DFT results

formula & space group & method & result \\
\hline
ordered Rb1.5K0.5TeO3 & No. 164 & r2SCAN+SOC & valence-band spin splitting 0.00 meV; spin-splitting coefficient α_VB 0.00 eV Å; conduction-band spin splitting 0.00 meV; spin-splitting parameter α of the conduction band 0.00 eV Å \\
BaZr(AsO4)2 & No. 147 & r2SCAN+SOC & valence-band spin splitting 0.00 meV; spin-splitting coefficient α_VB 0.00 eV Å; conduction-band spin splitting 0.00 meV; spin-splitting parameter α of the conduction band 0.00 eV Å \\
ordered Hf0.875Ti0.125O2 & No. 2 & r2SCAN+SOC & valence-band spin splitting 0.00 meV; spin-splitting coefficient α_VB 0.00 eV Å; conduction-band spin splitting 0.00 meV; spin-splitting parameter α of the conduction band 0.00 eV Å \\
Sr4(BO3)2(O2) & No. 2 & r2SCAN+SOC & valence-band spin splitting 0.00 meV; spin-splitting coefficient α_VB 0.00 eV Å; conduction-band spin splitting 0.00 meV; spin-splitting parameter α of the conduction band 0.00 eV Å \\
C8H8Ag2N4O5S & No. 2 & r2SCAN+SOC & valence-band spin splitting 0.00 meV; spin-splitting coefficient α_VB 0.00 eV Å; conduction-band spin splitting 0.00 meV; spin-splitting parameter α of the conduction band 0.00 eV Å \\
Zn3I2Cl4 & No. 115 & r2SCAN+SOC & valence-band spin splitting 0.00 meV; spin-splitting coefficient α_VB 0.12 eV Å; conduction-band spin splitting 0.00 meV \\
K3Sc2SbTe6 & C2/m & r2SCAN+SOC & valence-band spin splitting 0.00 meV; spin-splitting coefficient α_VB 0.00 eV Å; conduction-band spin splitting 0.00 meV; spin-splitting parameter α of the conduction band 0.00 eV Å \\
AgScW2O8 & No. 1 & r2SCAN+SOC & valence-band spin splitting 16 meV; spin-splitting coefficient α_VB 0.15 eV Å; conduction-band spin splitting 24 meV; spin-splitting parameter α of the conduction band 0.10 eV Å \\